First-principles data

BaMg$_2$IrH$_8$ in R$\bar{3}$m, no. 166 by r2SCAN+rVV10 => least plasma energy over polarisations 2.75 eV, share of sunlight that a flat surface absorbs 67 %, plasmonic quality −ε1/ε2 at 633 nm 0.56, reflectance at 633 nm 41 %, transmittance of daylight through a film 10 nm thick 85 %, contrast of the reflectance between polarisations at 633 nm 45 points
Na$_2$Sr$_2$Hg in P4/mmm, no. 123, wavelength: 633, thickness: 10 by PBEsol => least plasma energy over polarisations 3.45 eV, ratio of the second-greatest to the greatest of the three principal plasma energies 0.84, width of the clear window above the lowest plasmon 0.00 eV, reflectance at 633 nm 74 %, plasmonic quality −ε1/ε2 at 633 nm 1.73, lightness L* 88
SrPd in Pm$\bar{3}$m, no. 221, wavelength: 633, thickness: 10 by PBE => least plasma energy over polarisations 3.30 eV, reflectance at 633 nm 62 %, plasmonic quality −ε1/ε2 at 633 nm 0.56, lightness L* 81, redness a* 0.00, yellowness b* 12
SrGa$_3$ in I4$_1$/amd, no. 141, wavelength: 633, thickness: 10 by r2SCAN+rVV10 => least plasma energy over polarisations 1.38 eV, reflectance at 633 nm 59 %, plasmonic quality −ε1/ε2 at 633 nm 0.00, lightness L* 81, redness a* 0.00, yellowness b* 4
P2ReSn2 in P-6m2, wavelength: 633, thickness: 10 by PBEsol => least plasma energy over polarisations 2.95 eV, reflectance at 633 nm 62 %, plasmonic quality −ε1/ε2 at 633 nm 0.14, lightness L* 82, redness a* 2, yellowness b* 2
Ag2BeCl6 in C222 by r2SCAN+rVV10 => least plasma energy over polarisations 0.59 eV, share of sunlight that a flat surface absorbs 63 %, plasmonic quality −ε1/ε2 at 633 nm 0.00, reflectance at 633 nm 41 %, contrast of the reflectance between polarisations at 633 nm 75 points
Th$_3$C$_2$As in P$\bar{3}$m1, no. 164, wavelength: 633, thickness: 10 by PBEsol => least plasma energy over polarisations 1.58 eV, ratio of the second-greatest to the greatest of the three principal plasma energies 1, reflectance at 633 nm 41 %, plasmonic quality −ε1/ε2 at 633 nm 0.00, lightness L* 69, redness a* 0.00
RbMoO$_3$ in Pm$\bar{3}$m, no. 221 by r2SCAN => least plasma energy over polarisations 4.95 eV, share of sunlight that a flat surface absorbs 40 %, plasmonic quality −ε1/ε2 at 633 nm 1.74, reflectance at 633 nm 60 %, transmittance of daylight through a film 10 nm thick 97 %, contrast of the reflectance between polarisations at 633 nm 0 points
HfGeS in P4/nmm, no. 129, wavelength: 633, thickness: 10 by r2SCAN => least plasma energy over polarisations 1.08 eV, reflectance at 633 nm 42 %, plasmonic quality −ε1/ε2 at 633 nm 0.00, lightness L* 72, redness a* 0.00, yellowness b* -1
SrBiI in P4/nmm by r2SCAN+rVV10 => least plasma energy over polarisations 0.36 eV, share of sunlight that a flat surface absorbs 42 %, plasmonic quality −ε1/ε2 at 633 nm 0.49, reflectance at 633 nm 68 %
NbC in P63/mmc by r2SCAN => least plasma energy over polarisations 4.09 eV, share of sunlight that a flat surface absorbs 45 %, plasmonic quality −ε1/ε2 at 633 nm 0.00, reflectance at 633 nm 53 %, contrast of the reflectance between polarisations at 633 nm 24 points, ratio of the second-greatest to the greatest of the three principal plasma energies 0.55
Mg$_4$Pt$_4$Ag$_2$Ge$_5$ in I$\bar{4}$, no. 82, wavelength: 633, thickness: 10 by PBEsol => least plasma energy over polarisations 4.39 eV, ratio of the second-greatest to the greatest of the three principal plasma energies 0.94, reflectance at 633 nm 75 %, plasmonic quality −ε1/ε2 at 633 nm 1.51, lightness L* 83, redness a* 0.00
Na4AuCd in I422, wavelength: 633, thickness: 10 by PBEsol => least plasma energy over polarisations 4.72 eV, reflectance at 633 nm 82 %, plasmonic quality −ε1/ε2 at 633 nm 3.29, lightness L* 89, redness a* 1, yellowness b* 11
ZrRuSi in P$\bar{6}$2m, no. 189, wavelength: 633, thickness: 10 by r2SCAN => least plasma energy over polarisations 2.13 eV, ratio of the second-greatest to the greatest of the three principal plasma energies 0.34, reflectance at 633 nm 54 %, plasmonic quality −ε1/ε2 at 633 nm 0.00, lightness L* 78, redness a* 0.00
BaRu$_2$Sb$_2$ in I4/mmm, no. 139, wavelength: 633, thickness: 10 by PBEsol => least plasma energy over polarisations 2.50 eV, ratio of the second-greatest to the greatest of the three principal plasma energies 0.67, reflectance at 633 nm 49 %, plasmonic quality −ε1/ε2 at 633 nm 0.00, lightness L* 74, redness a* 1
InTa$_2$S$_4$ in R$\bar{3}$m, no. 166, wavelength: 633, thickness: 10 by r2SCAN+rVV10 => least plasma energy over polarisations 0.74 eV, reflectance at 633 nm 18 %, plasmonic quality −ε1/ε2 at 633 nm 0.00, lightness L* 55, redness a* -2, yellowness b* -10
Zr4C2S3 in R3m by r2SCAN => least plasma energy over polarisations 1.01 eV, share of sunlight that a flat surface absorbs 57 %, plasmonic quality −ε1/ε2 at 633 nm 0.00, reflectance at 633 nm 42 %
SrPd$_2$Cd$_2$ in I4/mmm, no. 139, wavelength: 633, thickness: 10 by r2SCAN => least plasma energy over polarisations 4.34 eV, reflectance at 633 nm 65 %, plasmonic quality −ε1/ε2 at 633 nm 0.80, lightness L* 82, redness a* 1, yellowness b* 8
Y2PCl2 in R-3m by r2SCAN+rVV10 => least plasma energy over polarisations 0.08 eV, share of sunlight that a flat surface absorbs 57 %, plasmonic quality −ε1/ε2 at 1064 nm 3.12, reflectance at 1064 nm 68 %, transmittance of daylight through a film 10 nm thick 66 %, contrast of the reflectance between polarisations at 1064 nm 68 points
KNb$_2$O$_5$ in Cmmm, no. 65 by r2SCAN => least plasma energy over polarisations 3.25 eV, share of sunlight that a flat surface absorbs 58 %
Y$_2$GeSbS$_2$ in P$\bar{4}$m2, no. 115, wavelength: 633, thickness: 10 by PBEsol => least plasma energy over polarisations 1.84 eV, reflectance at 633 nm 51 %, plasmonic quality −ε1/ε2 at 633 nm 0.00, lightness L* 73, redness a* 0.00, yellowness b* 8
NaHgSn in P6$_3$/mmc, no. 194 by r2SCAN+rVV10 => least plasma energy over polarisations 3.86 eV, share of sunlight that a flat surface absorbs 32 %, plasmonic quality −ε1/ε2 at 1064 nm 0.10, reflectance at 1064 nm 66 %, transmittance of daylight through a film 10 nm thick 16 %, contrast of the reflectance between polarisations at 1064 nm 43 points
NaCu3S8 in R-3 by r2SCAN => least plasma energy over polarisations 2.84 eV, share of sunlight that a flat surface absorbs 53 %, plasmonic quality −ε1/ε2 at 633 nm 0.07, reflectance at 633 nm 22 %, transmittance of daylight through a film 10 nm thick 86 %, contrast of the reflectance between polarisations at 633 nm 26 points
Li$_{12}$Zn$_3$Al$_3$Sn$_2$ in R3m, no. 160, wavelength: 800, thickness: 10 by PBEsol => least plasma energy over polarisations 3.82 eV, ratio of the second-greatest to the greatest of the three principal plasma energies 1, width of the clear window above the lowest plasmon 0.00 eV, reflectance at 800 nm 81 %, plasmonic quality −ε1/ε2 at 800 nm 2.45, lightness L* 64
NaLi$_3$N in P3m1, no. 156 by r2SCAN+rVV10 => least plasma energy over polarisations 0.09 eV, share of sunlight that a flat surface absorbs 55 %, plasmonic quality −ε1/ε2 at 1550 nm 2.93, reflectance at 1550 nm 75 %, contrast of the reflectance between polarisations at 1550 nm 55 points
AgPd$_2$Te$_3$Se$_3$ in R3, no. 146, wavelength: 633, thickness: 10 by r2SCAN => least plasma energy over polarisations 4.60 eV, ratio of the second-greatest to the greatest of the three principal plasma energies 0.98, reflectance at 633 nm 78 %, plasmonic quality −ε1/ε2 at 633 nm 0.97, lightness L* 91, redness a* -1
BaSb$_4$Te$_3$ in P4/mmm, no. 123, wavelength: 633, thickness: 10 by PBEsol => least plasma energy over polarisations 7.13 eV, ratio of the second-greatest to the greatest of the three principal plasma energies 1, width of the clear window above the lowest plasmon 0.00 eV, reflectance at 633 nm 90 %, plasmonic quality −ε1/ε2 at 633 nm 3.27, lightness L* 95
Na2Pt2B in P4/mbm, wavelength: 633, thickness: 10 by PBEsol => least plasma energy over polarisations 3.88 eV, width of the clear window above the lowest plasmon 0.16 eV, reflectance at 633 nm 24 %, plasmonic quality −ε1/ε2 at 633 nm 0.00, lightness L* 60, redness a* 2
Na$_5$Bi$_4$ in I4/mmm, no. 139 by r2SCAN+rVV10 => least plasma energy over polarisations 0.80 eV, share of sunlight that a flat surface absorbs 25 %, plasmonic quality −ε1/ε2 at 555 nm 2.87, reflectance at 555 nm 73 %, contrast of the reflectance between polarisations at 555 nm 67 points
Hf$_2$TiSb in I$\bar{4}$, no. 82, wavelength: 633, thickness: 10 by r2SCAN => least plasma energy over polarisations 1.02 eV, ratio of the second-greatest to the greatest of the three principal plasma energies 0.57, reflectance at 633 nm 53 %, plasmonic quality −ε1/ε2 at 633 nm 0.00, lightness L* 77, redness a* 0.00
Pd$_5$InAs in P4/mmm, no. 123, wavelength: 633, thickness: 10 by r2SCAN => least plasma energy over polarisations 3.09 eV, reflectance at 633 nm 65 %, plasmonic quality −ε1/ε2 at 633 nm 0.28, lightness L* 85, redness a* -3, yellowness b* 6
CaPt$_2$O$_4$ in P4$_2$/mmc, no. 131 by r2SCAN => least plasma energy over polarisations 2.40 eV, share of sunlight that a flat surface absorbs 45 %, plasmonic quality −ε1/ε2 at 633 nm 0.53, reflectance at 633 nm 43 %, transmittance of daylight through a film 10 nm thick 82 %, contrast of the reflectance between polarisations at 633 nm 44 points